First-principles data

| compound | space group | case | method | remark | result |
|---|---|---|---|---|---|
| Ir(SO<sub>4</sub>)<sub>2</sub> | C2/m, monoclinic | - | HSE06 | - | calculated minimum direct band gap 1.53 eV |
| CuAs<sub>2</sub> | P2<sub>1</sub>/c, monoclinic | temperature: 600, bands: hse06, carriers: electrons, doping: 19 | perturbation theory (r²SCAN) | - | ε<sub>∞</sub> (AMSET input) 19.6 |
| Zr<sub>3</sub>TiO | Pm-3m, cubic | - | r2SCAN | - | Zr 4d partial density of states at the Fermi level per eV per Zr atom 0.62; Ti 3d partial density of states at the Fermi level per eV per Ti atom 1.42; O 2p partial density of states at the Fermi level per eV per O atom 0.034 |
| GeIrS | P21/c | at 300 K | r2SCAN | - | κ<sub>L</sub> ∥ a (within one 100 nm grain) 8.1 W/m·K; κ<sub>L</sub> along b in a single 100 nm grain 11 W/m·K; c-axis κ<sub>ph</sub> within one 100 nm crystallite 9.8 W/m·K |
| Y4CTe3 | Cmmm | - | r²SCAN+rVV10 | - | absorptive part of the interband relative permittivity at 0.5 eV 19; absorptive part of the interband relative permittivity at 0.75 eV 15; absorptive part of the interband relative permittivity at 1 eV 6.7; absorptive part of the interband relative permittivity at 1.25 eV 5.9; absorptive part of the interband relative permittivity at 1.5 eV 6.1; absorptive part of the interband relative permittivity at 2 eV 7.5 |
| Zr<sub>6</sub>PtPd | Pm-3, cubic | - | EAM (force field) | - | shear modulus (VRH average) 18.03 GPa; VRH Young's modulus 51.31 GPa; C<sub>11</sub> 200.9 GPa; C<sub>12</sub> 65.99 GPa; C<sub>44</sub> 4.12 GPa; polycrystalline Poisson's ratio ν (Hill average) 0.423 |
| Ta<sub>5</sub>F<sub>19</sub> | P3, trigonal | ISPIN = 1 | r²SCAN+U+rVV10 | - | density 4.86 g cm⁻³ |
| Ca<sub>2</sub>Ni<sub>3</sub>PdSn<sub>4</sub> | P-4m2, tetragonal | - | r2SCAN | - | DOS at the Fermi level 0.50 per eV per atom |
| KCuO | I4/mmm, tetragonal | T = 300 K | r2SCAN | - | median phonon mean free path for heat conduction 18 nm; median v<sub>g</sub> of heat-carrying phonons 1.8 km/s; median τ<sub>ph</sub> (heat carriers) 8.0 ps |
| Na<sub>2</sub>Ga<sub>2</sub>GeO<sub>6</sub> | C2/m, monoclinic | O-site vacancy (V<sub>O</sub>), on the 8j site with fractional coordinates 0.22, 0.16, 0.69 | r²SCAN with HSE06 band edges | further charges may be stable | ZPL (h⁺ capture at q = +1) 2.90 eV; lattice relaxation energy for hole capture by the +1 charge state 1.35 eV; avg. phonon energy (h⁺ capture at q = +1) 54 meV; lower bound on the electron–phonon coupling strength (Huang–Rhys S) for hole capture at defect charge +1 24.9; classical NMP hole-capture barrier (initial charge state +1) 0.44 eV; free-to-bound emission peak (radiative hole capture, initial q = +1) 1.55 eV |
| TlLaZnSe<sub>3</sub> | Cmcm, orthorhombic | - | r²SCAN+rVV10 | - | electric field gradient (EFG) V<sub>zz</sub> at thallium nuclei -4.15 ×10²¹ V/m²; EFG asymmetry parameter η at the Tl site 0.46; electric field gradient (EFG) V<sub>zz</sub> at lanthanum nuclei 5.27 ×10²¹ V/m²; EFG asymmetry parameter η at the La site 0.01; magnitude of C<sub>Q</sub>(La) 26.2 MHz; highest-frequency La NQR line 5.62 MHz |
| monoclinic NbSb<sub>2</sub>(20-1)/rhombohedral Pt<sub>2</sub>Te<sub>3</sub>(0001) junction | - | - | r²SCAN+rVV10 | - | ideal work of separation (W<sub>sep</sub>) 0.42 J m-2; minimum atom–atom distance between film and substrate 3.26 Å; Φ(NbSb<sub>2</sub>) − Φ(Pt<sub>2</sub>Te<sub>3</sub>) 0.21 eV |
| Ba<sub>2</sub>Cu<sub>3</sub>InGe<sub>4</sub> | P-4m2, tetragonal | - | r2SCAN | - | ρλ along the worst axis 46.4 ×10⁻¹⁶ Ω m² |
| CsAgSeF<sub>6</sub> | P312, trigonal | - | r2SCAN | - | lowest optical-branch frequency at the BZ center (negative for an imaginary mode) -68.48 cm⁻¹; relative permittivity ε<sub>r</sub> (electronic contribution, averaged over directions) 2.276; polarization-averaged long-wavelength refractive index 1.508; extraordinary minus ordinary refractive index -0.093 |
| ordered Hf<sub>0.5</sub>Ti<sub>0.5</sub>Zn | P4/mmm, tetragonal | - | r2SCAN | metallic, and in good metals electrons carry most of the heat | ratio of bulk to shear moduli (K/G) 2.16; v<sub>l</sub> 4.73 km/s; shear-wave speed c<sub>s</sub> 2.53 km/s; average acoustic velocity 2.83 km/s; Debye temp. 331 K; theoretical minimum κ<sub>L</sub> 0.84 W/m·K |
| amorphous As7Se93 | - | - | r²SCAN+rVV10 | a learned potential made the glass | high-frequency relative permittivity (ε<sub>∞</sub>) 7.42; static relative permittivity 9.31 |